First-principles data

Q: What does r²SCAN give for the 155Gd Mössbauer spectrum of Gd3AcV4O16 (space group C222)?
A: The average Mössbauer isomer shift (IS) referenced to a source in a matrix of SmPd3 is 0.62 mm/s.